compound  space group  method  result
Ca18 Hf1 O42 Sn11  P1  DFT (r2SCAN)  unit cell volume 939.6 Å³; number of formula units Z 1
Cs1 H2 Mg2 Sb1  P-3m1  r2SCAN+rVV10  unit-cell volume (6 atoms) 159.2 Å³